First-principles data

With DFT (r2SCAN), we obtain for tetragonal Au1 Cs4 K2 (I4/mmm) a unit cell volume of 1312 Å³, a number of formula units Z of 2 and a volume per atom of 93.68 Å³.

With DFT (r2SCAN), we obtain for orthorhombic Cu1 F4 Sr1 (Cmc21) a unit cell volume (24 atoms) of 327.1 Å³.

With DFT (r2SCAN), we obtain for cubic Ag1 Bi1 Cu1 Ni1 (F-43m) a unit cell volume (16 atoms) of 268.6 Å³.

With DFT (r2SCAN), we obtain for rhombohedral Ge1 O2 (R-3) a unit cell volume (hexagonal axes) of 897.5 Å³ and a number of atoms in the cell of 54.